Calculated properties

Compound & Space group & Case & Functional & Remark & Result \\
\hline
RbBaSrO6Br & R3m & - & r²SCAN & - & frequency of the lowest Γ-point optical mode (negative values denote imaginary frequencies) 98.36 cm⁻¹; average electronic part of the relative permittivity 3.242; n$_{avg}$ (long-wavelength limit, mean over directions) 1.801 \\
triclinic AlSnCsF$_6$ & P1 & - & PET-MAD-S 1.6+D3(BJ) (machine-learned potential) & - & frequency of the lowest Γ-point optical mode (negative values denote imaginary frequencies) 32.37 cm⁻¹ \\
cubic NbGaO$_4$ & F$\bar{4}$3m & under uniaxial strain of +1.5% in the [110] direction & N12 & - & frequency of the lowest Γ-point optical mode (negative values denote imaginary frequencies) 43.19 cm⁻¹; average electronic part of the relative permittivity 2.361; n$_{avg}$ (long-wavelength limit, mean over directions) 1.537 \\
NaBO2 & Cmc21 & +3% uniaxial strain along [010], other dimensions held & HSE06 & - & frequency of the lowest Γ-point optical mode (negative values denote imaginary frequencies) 79.40 cm⁻¹ \\
monoclinic SnZn$_2$Te$_2$Se$_2$ & P2 & under an applied pressure of 2 GPa & r²SCAN & - & frequency of the lowest Γ-point optical mode (negative values denote imaginary frequencies) 53.02 cm⁻¹ \\
Li2YO6I & R-3 & at 12 GPa & PBEsol & - & frequency of the lowest Γ-point optical mode (negative values denote imaginary frequencies) 165.9 cm⁻¹; average electronic part of the relative permittivity 3.739; n$_{avg}$ (long-wavelength limit, mean over directions) 1.934; double refraction (n$_e$ − n$_o$) 0.027 \\
orthorhombic Tl$_3$LiFr$_2$Cl$_6$ & Amm2 & - & r²SCAN & - & frequency of the lowest Γ-point optical mode (negative values denote imaginary frequencies) -190.7 cm⁻¹; average electronic part of the relative permittivity 3.008; n$_{avg}$ (long-wavelength limit, mean over directions) 1.734 \\
tetragonal ZnCr$_6$Si & P4/mmm & - & PBEsol & doubtful & frequency of the lowest Γ-point optical mode (negative values denote imaginary frequencies) 127.0 cm⁻¹ \\
tetragonal In$_4$GeS$_3$ & I4/mmm & under uniaxial strain of -1% in the [100] direction & r²SCAN & - & frequency of the lowest Γ-point optical mode (negative values denote imaginary frequencies) 50.33 cm⁻¹ \\
Mg2Cd2S3Te & Cmmm & - & PBEsol & - & frequency of the lowest Γ-point optical mode (negative values denote imaginary frequencies) 45.43 cm⁻¹ \\
LaScCN2O2 & P3m1 & - & SevenNet-l3i5 (machine-learned potential) & - & frequency of the lowest Γ-point optical mode (negative values denote imaginary frequencies) 96.43 cm⁻¹ \\
monoclinic Zn$_4$ScY & C2/m & - & PET-OMat-S (machine-learned potential) & - & frequency of the lowest Γ-point optical mode (negative values denote imaginary frequencies) 57.46 cm⁻¹ \\
W2Mo2S7Se & P3m1 & +1.5% biaxial strain in the (0001) plane, other dimensions held & PET-OMAD-S+D3(BJ) (machine-learned potential) & - & frequency of the lowest Γ-point optical mode (negative values denote imaginary frequencies) 21.60 cm⁻¹ \\
rhombohedral Zn$_3$Cd$_2$S$_2$Se$_3$ & R3m & (11$\bar{2}$0) in-plane biaxial strain of +2%, no out-of-plane cell relaxation & Stillinger-Weber (force field) & - & frequency of the lowest Γ-point optical mode (negative values denote imaginary frequencies) 46.77 cm⁻¹ \\
triclinic AlZnCu$_4$ & P$\bar{1}$ & - & PET-OMat-S (machine-learned potential) & - & frequency of the lowest Γ-point optical mode (negative values denote imaginary frequencies) 80.19 cm⁻¹ \\
tetragonal Mn$_4$Mg$_4$Si$_3$Ge & I4mm & - & PET-OMat-S (machine-learned potential) & not the ground state & frequency of the lowest Γ-point optical mode (negative values denote imaginary frequencies) 115.4 cm⁻¹ \\
hexagonal IrTiGe & P$\bar{6}$m2 & - & HISS & - & frequency of the lowest Γ-point optical mode (negative values denote imaginary frequencies) 119.7 cm⁻¹ \\
orthorhombic SO$_2$ & P2$_1$2$_1$2$_1$ & shear strain of +3% between the [001] and [010] directions & rVV10 & - & frequency of the lowest Γ-point optical mode (negative values denote imaginary frequencies) 58.37 cm⁻¹ \\
triclinic HgCu$_2$BrCl$_2$I & P1 & (001) in-plane biaxial strain of +1.6%, no out-of-plane cell relaxation & PET-OMat-S (machine-learned potential) & - & frequency of the lowest Γ-point optical mode (negative values denote imaginary frequencies) 31.03 cm⁻¹ \\
tetragonal Ni$_5$Co$_4$ & I4/mmm & - & PBEsol & - & frequency of the lowest Γ-point optical mode (negative values denote imaginary frequencies) 185.6 cm⁻¹ \\
trigonal InLiTe$_2$ & P$\bar{3}$m1 & - & LDA & - & frequency of the lowest Γ-point optical mode (negative values denote imaginary frequencies) 87.50 cm⁻¹ \\
Hf2SnSiO8 & Cmm2 & - & BEEF-vdW & - & frequency of the lowest Γ-point optical mode (negative values denote imaginary frequencies) 82.08 cm⁻¹ \\
triclinic VNbCoO$_6$ & P1 & - & PBEsol & - & frequency of the lowest Γ-point optical mode (negative values denote imaginary frequencies) 56.00 cm⁻¹ \\
CrSbF6 & R-3 & +3% shear strain between [1-100] and [0001] & HSE06 & - & frequency of the lowest Γ-point optical mode (negative values denote imaginary frequencies) 44.93 cm⁻¹ \\